First-principles data

With r2SCAN+rVV10 shifted to the HSE06 gap, we obtain for Sr4AsPBr2 (P2/m) a theoretical offset of the absorption onset above the band gap of 0.19 eV, an E_onset (direct absorption, α = 10/μm) of 2.59 eV, a direct absorption coefficient at 589 nm of 0.14 per μm and an ideal solar conversion efficiency of a 0.5 micron thick PV cell without phonon-assisted absorption of 16.7 %.